PdPt7Bi2Sb2 [I4/mmm] by DFT-r2SCAN -> plasma energy ħω_p 4.33 eV, √⟨v_F²⟩ 5.09 ×10⁵ m/s, λ × ρ_0 15.2 ×10⁻¹⁶ Ω m², lowest plasma frequency ω_p 2.56 eV, ω_p,max 4.98 eV, ρλ product along the best axis 11.9 ×10⁻¹⁶ Ω m²
C28H28N2O4 [P-1] by r2SCAN+rVV10 -> volume 8.7 Å^3/atom